Calculated properties

At the GGA-PBE level, Tl₂ZnCl₄ (P2₁) shows a unit cell volume (14 atoms) of 448.3 Å³.

According to r²SCAN, Al₄BAs₃P₂ (R3m) has a unit cell volume (hexagonal axes, Z = 3) of 605.6 Å³.

According to LDA, CdHgSe₂ (P4̄m2) has a unit cell volume of 110.4 Å³ and a number of formula units Z of 1.

At the LDA level, AgAlSnSe4 (I-4) shows a unit cell volume (14 atoms) of 354.4 Å³ and a volume per atom of 25.31 Å³.

At the r2SCAN+rVV10 level, RbHgPuTe3 (P21/m) shows a unit cell volume of 444.6 Å³, a number of atoms in the cell of 12 and a volume per atom of 37.05 Å³.

At the r²SCAN level, GaO (Immm) shows a unit cell volume of 107.7 Å³ and a number of atoms in the cell of 8.

At the r2SCAN+D3 level, YSI (Pmmn) shows a unit cell volume of 205.4 Å³ and a number of formula units Z of 2.

At the r2SCAN+rVV10 level, PbZrSiO₅ (C2/c) shows a unit cell volume (32 atoms) of 435.8 Å³.

According to r2SCAN+rVV10, Ca3ZrO5 (C2/m) has a unit cell volume (Z = 8) of 1063 Å³.

At the HSE level, tetragonal CaTiO3 (I4/mcm) shows a unit cell volume (20 atoms) of 222.9 Å³.

At the GFN1-xTB (tight binding) level, In₅As₄Sb (I4̄m2) shows a unit cell volume of 588.1 Å³, a number of formula units Z of 2 and a volume per atom of 29.40 Å³.

At the r2SCAN+rVV10 level, NOF (Pnma) shows a unit cell volume (Z = 4) of 156.1 Å³.